Li4UO5 [I4/m] by r2SCAN shifted to the HSE06 gap → refractive index at long wavelengths 1.96, electronic permittivity 3.83, refractive index at 589 nm 2.00, birefringence at long wavelengths 0.094, birefringence at 589 nm 0.096, Abbe number 31
K2Ag2SrCl6 [C2/m, monoclinic] by r2SCAN+rVV10 shifted to the HSE06 gap → refractive index at long wavelengths 1.68, electronic permittivity 2.82, refractive index at 589 nm 1.70, birefringence at long wavelengths 0.058, birefringence at 589 nm 0.062, Abbe number 38